* SrCa(O2)2 (space group P2/c): HSE06 computed band gap 5.19 eV
* Ge1 La1 Li1 S4 (space group Ama2, #40): r2SCAN+rVV10 computed band gap 2.40 eV